At the r2SCAN level, Hf2Ni3Cu4 [C2/m, monoclinic] shows an energy above the hull (EAH) of 0.0 meV per atom, a cohesive energy per atom of 5.01 eV per atom, a DOS at the Fermi level of 0.36 per eV per atom, an unrenormalised electronic heat capacity coefficient of 7.65 mJ/(mol K²), a density of 11.17 g cm⁻³ and a formation energy E_f calculated with spin–orbit coupling (SOC) of -0.319 eV per atom.
At the r2SCAN+rVV10 level, BaSrPt2As2 [P-3m1, trigonal] shows an energy above the hull (EAH) of 23 meV per atom, a cohesive energy per atom of 4.88 eV per atom, a DOS at the Fermi level of 0.71 per eV per atom, an unrenormalised electronic heat capacity coefficient of 10.02 mJ/(mol K²), a density of 8.66 g cm⁻³ and a formation energy E_f calculated with spin–orbit coupling (SOC) of -1.098 eV per atom.
According to r2SCAN, Ca2CuBe2P3 [P63/mmc, hexagonal] has an energy above the hull (EAH) of 25 meV per atom, a cohesive energy per atom of 4.11 eV per atom, a DOS at the Fermi level of 0.05 per eV per atom, an unrenormalised electronic heat capacity coefficient of 0.88 mJ/(mol K²) and a density of 3.10 g cm⁻³.
According to r2SCAN, CaLa2PtAl3Ge2 [Amm2] has an energy above the hull (EAH) of 55 meV per atom, a cohesive energy per atom of 4.67 eV per atom, a DOS at the Fermi level of 0.45 per eV per atom, an unrenormalised electronic heat capacity coefficient of 9.63 mJ/(mol K²), a density of 6.21 g cm⁻³ and a formation energy E_f calculated with spin–orbit coupling (SOC) of -0.869 eV per atom.
At the r2SCAN level, ScMgCuAu [F-43m] shows an energy above the hull (EAH) of 30 meV per atom, a cohesive energy per atom of 3.76 eV per atom, a DOS at the Fermi level of 0.52 per eV per atom, an unrenormalised electronic heat capacity coefficient of 4.88 mJ/(mol K²), a density of 7.95 g cm⁻³ and a formation energy E_f calculated with spin–orbit coupling (SOC) of -0.519 eV per atom.
According to r2SCAN, Pd5Pt4Si4 [I4/m, tetragonal] has an energy above the hull (EAH) of 95 meV per atom, a cohesive energy per atom of 5.38 eV per atom, a DOS at the Fermi level of 0.23 per eV per atom, an unrenormalised electronic heat capacity coefficient of 7.0 mJ/(mol K²), a density of 12.6 g cm⁻³ and a formation energy E_f calculated with spin–orbit coupling (SOC) of -0.595 eV per atom.
According to r2SCAN, Hf4BiSbP2 [P-6m2] has an energy above the hull (EAH) of 0.0 meV per atom, a cohesive energy per atom of 5.64 eV per atom, a DOS at the Fermi level of 0.22 per eV per atom, an unrenormalised electronic heat capacity coefficient of 4.08 mJ/(mol K²), a density of 11 g cm⁻³ and a formation energy E_f calculated with spin–orbit coupling (SOC) of -1.006 eV per atom.
At the r2SCAN level, UZrPN2 [P3m1, trigonal] shows an energy above the hull (EAH) of 16 meV per atom, a cohesive energy per atom of 6.42 eV per atom, a DOS at the Fermi level of 0.18 per eV per atom, an unrenormalised electronic heat capacity coefficient of 2.10 mJ/(mol K²), a density of 8.33 g cm⁻³ and a formation energy E_f calculated with spin–orbit coupling (SOC) of -1.631 eV per atom.